Formula	Symmetry	Method	Result
CaPdAl6	P4/mmm	vdW-DF-cx	volume of the conventional unit cell (8 atoms) 154.0 Å³
Sc₂Rh₄CdAl	No. 123	PBEsol	volume of the conventional unit cell 122.0 Å³; number of atoms in the cell 8
MgTi2Zn	P4mm	vdW-DF2	volume of the conventional unit cell 72.46 Å³; number of atoms in the cell 4
Ga₂AlAs₃	No. 20	SevenNet-0 (machine-learned potential)	volume of the conventional unit cell (24 atoms) 568.7 Å³
Y₂PdPb	No. 11	r2SCAN	volume of the conventional unit cell 206.6 Å³; number of atoms in the cell 8
Ga₂Te₃	No. 70	PBEsol	volume of the conventional unit cell 2105 Å³; number of formula units Z 16
Rb3AcPu2S6	C2/m	r2SCAN+rVV10	volume of the conventional unit cell (Z = 2) 714.5 Å³
tetragonal AgGaS₂	-	PBEsol	volume of the conventional unit cell 334.9 Å³; number of formula units Z 4